Simulation summary

Gd5Au2Sb (I4/mcm) | DFT (r2SCAN) | density of states at the Fermi energy including spin-orbit interaction: 0.93 per eV per atom
ErWC2 (Pnma) | DFT (r2SCAN) | density of states at the Fermi energy including spin-orbit interaction: 0.29 per eV per atom